Simulation summary

R-3m LiPb(11-20) on I-42m Cu2CdGeTe4(110); r²SCAN+rVV10 with HSE06 band edges (remark: this method failed a lab check: a barrier's change between two metals on one substrate); ΦBn 0.06 eV; ΦBp 0.46 eV
Pt₂Ge–Si (111) interface; r²SCAN with HSE06 band edges; ΦBn 1.00 eV; ΦBp 0.116 eV
Zn (0001) on top of SrMoO₄ (001); r²SCAN+rVV10 with HSE06 band edges; ΦBn 0.91 eV
H as an interstitial at the interface of TiGe2(010) on Ge(001), 1.24×10¹⁴ per cm²; HSE06 (remark: another sort of site lies lower; an idealized interface; the same calculation in r2SCAN failed its lab check); n-type Schottky barrier height 0.61 eV; hole Schottky barrier height 0.14 eV
monoclinic ZrTe₃ (101̄)/h-YInO₃ (112̄0) contact; r²SCAN+rVV10 with HSE06 band edges (remark: this method failed a lab check: a barrier's change between two metals on one substrate); ΦBn 0.79 eV; ΦBp 2.78 eV
tetragonal NbP (001)/cubic Si (111) contact; r²SCAN+rVV10 with HSE06 band edges (remark: this method failed a lab check: a barrier's change between two metals on one substrate); ΦBn 0.24 eV; ΦBp 0.87 eV
ScCu on Ge(110); r²SCAN with HSE06 band edges (remark: this method failed its lab check); ΦBn 0.41 eV; ΦBp 0.25 eV
RuB₂–Ga₂AsSb (001) interface; r²SCAN with HSE06 band edges (remark: this method failed its lab check); ΦBn 0.11 eV; ΦBp 0.30 eV
Fm-3m NbN(100) on Pnma YCuS2(100); r²SCAN+rVV10 with HSE06 band edges (remark: this method failed a lab check: a barrier's change between two metals on one substrate); ΦBn 0.676 eV; ΦBp 1.98 eV
AuIn₂–ZnO (0001̄) interface; r²SCAN with HSE06 band edges (remark: this method failed its lab check); ΦBn 0.43 eV; ΦBp 2.07 eV
TiPt₃–3C-SiC (001) interface; r²SCAN with HSE06 band edges (remark: this method failed its lab check); ΦBn 0.87 eV; ΦBp 1.35 eV
hexagonal NbN (101̄0)/InSe (0001) [P6₃/mmc] contact; r²SCAN+rVV10 with HSE06 band edges (remark: this method failed a lab check: a barrier's change between two metals on one substrate); ΦBn 1.00 eV; ΦBp 0.12 eV
tetragonal TaAs (001)/stannite Ag₂ZnSnS₄ (001) contact; r²SCAN+rVV10 with HSE06 band edges (remark: this method failed a lab check: a barrier's change between two metals on one substrate); ΦBn 0.15 eV; ΦBp 1.17 eV
phosphorus replacing silicon at the interface between PtSi(110) and Si(111), 1.3×10¹⁴ atoms/cm²; HSE06 (remark: an idealized interface; the same calculation in r2SCAN failed its lab check); n-type Schottky barrier height 0.11 eV; hole Schottky barrier height 1.04 eV
FeSn–ZnO (101̄0) interface; r²SCAN with HSE06 band edges (remark: this method failed its lab check); ΦBn 0.01 eV; ΦBp 2.49 eV
hexagonal AuSn (101̄0)/grossite CaAl₄O₇ (100) contact; r²SCAN+rVV10 with HSE06 band edges (remark: this method failed a lab check: a barrier's change between two metals on one substrate); ΦBn 2.58 eV; ΦBp 3.30 eV